We ran Boltzmann transport at a constant relaxation time (r2SCAN's bands fitted to HSE06's, with spin-orbit coupling) on Bi2Te3 in P-3m1 (temperature: 600, bands: hse06) and found that its Seebeck coefficient without doping at 600 K is -54 μV/K.